r2SCAN+rVV10 predicts that CoAg2Sn4 (No. 12) has a density of states within about 0.2 eV of the Fermi level of 0.310 states/eV per atom. r2SCAN+SOC predicts that Hf2TiN (No. 71) has a density of states within about 0.2 eV of the Fermi level of 0.497 states/eV per atom and a mean Fermi velocity of 3.709 10⁵ m/s. PBEsol predicts that the (101) surface of CsRh2As2 (I4/mmm) (11.5 Å film) has a density of states within about 0.2 eV of the Fermi level of 0.483 states/eV per atom. MS0 gives ZnScZr2 (No. 99) a density of states within about 0.2 eV of the Fermi level of 1.123 states/eV per atom and a mean Fermi velocity of 1.982 10⁵ m/s. vdW-DF3-opt2 predicts that a (11-20) film of BaSrCu2Si2 (about 8 Å thick) has a density of states within about 0.2 eV of the Fermi level of 0.850 states/eV per atom. r2SCAN-L gives LaPtGe2Sn (I4mm) a density of states within about 0.2 eV of the Fermi level of 0.300 states/eV per atom. PBEsol+D3 predicts that Sr (Im-3m) has a density of states within about 0.2 eV of the Fermi level of 1.169 states/eV per atom and a mean Fermi velocity of 2.884 10⁵ m/s. HISS predicts that LaGa2 (No. 191) (uniaxial strain ∥ [1-100]: -1%) has a density of states within about 0.2 eV of the Fermi level of 0.379 states/eV per atom, a mean Fermi velocity of 6.461 10⁵ m/s, an energy relative to the unstrained cell of 1.252 meV/atom and a uniaxial stress, positive in tension of -1.750 GPa. PBEsol+U+SOC gives La3As2Bi (No. 164) (in the unit cell of Y3As2Bi) a density of states within about 0.2 eV of the Fermi level of 0.281 states/eV per atom. HISS gives NbGe2 (No. 139) a density of states within about 0.2 eV of the Fermi level of 0.234 states/eV per atom and a mean Fermi velocity of 9.069 10⁵ m/s. r2SCAN gives YZnP (No. 187) a density of states within about 0.2 eV of the Fermi level of 0.120 states/eV per atom, a Drude plasma energy (mean over directions) of 1.911 eV, a Drude plasma energy (in the basal plane) of 2.019 eV, a Drude plasma energy (along c) of 1.672 eV, a resistivity times mean free path, ρλ (mean over directions) of 75.82 10⁻¹⁶ Ω m² and a resistivity times mean free path, ρλ (in the basal plane) of 71.53 10⁻¹⁶ Ω m². r2SCAN gives AgInSe2 (No. 156) (remark: doubtful: the average over energy may be far from the value at the Fermi level itself, and can even change the other way) a density of states within about 0.2 eV of the Fermi level of 0.165 states/eV per atom. r2SCAN gives Ca2La4Hf2ON (No. 139) a density of states within about 0.2 eV of the Fermi level of 1.204 states/eV per atom. r2SCAN+D4+SOC gives the (110) face of AgZn2Ga (No. 123) (7.2 Å thick film) a density of states within about 0.2 eV of the Fermi level of 0.274 states/eV per atom. r2SCAN predicts that MnNi3Co2 (No. 38) has a density of states within about 0.2 eV of the Fermi level of 0.641 states/eV per atom, a spin polarisation near the Fermi level of -56.12 % and a largest spin moment on one atom of 3.516 μB. r2SCAN+rVV10 predicts that Co3Cu2AgIn2 (No. 160) has a density of states within about 0.2 eV of the Fermi level of 0.522 states/eV per atom, a spin polarisation near the Fermi level of -43.65 % and a largest spin moment on one atom of 1.799 μB. r2SCAN gives the (110) face of NiAu4 (No. 87) (13.4 Å thick film) a density of states within about 0.2 eV of the Fermi level of 0.505 states/eV per atom. TM gives YSb (No. 194) (remark: doubtful) a density of states within about 0.2 eV of the Fermi level of 0.286 states/eV per atom and a mean Fermi velocity of 4.769 10⁵ m/s. r2SCAN predicts that ZrNbFe2 (P4/mmm) has a density of states within about 0.2 eV of the Fermi level of 0.815 states/eV per atom, a mean Fermi velocity of 3.725 10⁵ m/s, a spin polarisation near the Fermi level of 6.02 % and a largest spin moment on one atom of 1.703 μB. PBEsol gives SrAg2GaGe (No. 107) a density of states within about 0.2 eV of the Fermi level of 0.396 states/eV per atom, a shear modulus (Hill average) of 28.42 GPa, a Young's modulus (Hill average) of 74.97 GPa, an elastic constant C11 of 119.8 GPa, an elastic constant C12 of 22.64 GPa and an elastic constant C13 of 58.51 GPa. BEEF-vdW predicts that RuIrCo6 (No. 25) has a density of states within about 0.2 eV of the Fermi level of 1.121 states/eV per atom, a spin polarisation near the Fermi level of -10.74 % and a largest spin moment on one atom of 1.665 μB. PBEsol predicts that Sr2CaGa2As4 (No. 12) ((001) biaxial strain, ε = -1.2%) has a density of states within about 0.2 eV of the Fermi level of 0.101 states/eV per atom, an energy relative to the unstrained cell of 2.021 meV/atom and a mean in-plane stress, positive in tension of -1.059 GPa. r2SCAN predicts that Pt5Au (Cmmm) has a density of states within about 0.2 eV of the Fermi level of 1.278 states/eV per atom. HSE06 predicts that TiNi2Pb (No. 225) has a density of states within about 0.2 eV of the Fermi level of 0.376 states/eV per atom, a mean Fermi velocity of 4.967 10⁵ m/s, a shear modulus (Hill average) of 40.74 GPa, a Young's modulus (Hill average) of 112.6 GPa, an elastic constant C11 of 186.2 GPa and an elastic constant C12 of 145.8 GPa. WC gives Hf3TiBi2As2 (P3m1) a density of states within about 0.2 eV of the Fermi level of 0.292 states/eV per atom. PBEsol+U predicts that MgCeNi2P2 (P-3m1) has a density of states within about 0.2 eV of the Fermi level of 0.616 states/eV per atom. BEEF-vdW gives Mo3Ge2Si4 (No. 139) a density of states within about 0.2 eV of the Fermi level of 0.109 states/eV per atom. r2SCAN+D3(BJ)-ATM gives the (11-20) face of MgVN2 (No. 166) (8.7 Å thick film) a density of states within about 0.2 eV of the Fermi level of 0.233 states/eV per atom, a spin polarisation near the Fermi level of 84.75 % and a largest spin moment on one atom of 0.925 μB. LDA predicts that the (110) face of NiCuZnAl (No. 216) (6.1 Å thick film) has a density of states within about 0.2 eV of the Fermi level of 0.418 states/eV per atom. revTPSS predicts that Ca3Ag2In (No. 123) (remark: doubtful) has a density of states within about 0.2 eV of the Fermi level of 0.669 states/eV per atom. r2SCAN+rVV10 predicts that Sc3Cu4 (No. 139) ((001) biaxial strain, ε = -1.6%) has a density of states within about 0.2 eV of the Fermi level of 0.542 states/eV per atom, a spin polarisation near the Fermi level of 33.13 % and a largest spin moment on one atom of 0.347 μB. vdW-DF3-opt1 gives Pt2Al3 (P-3m1) a density of states within about 0.2 eV of the Fermi level of 0.173 states/eV per atom.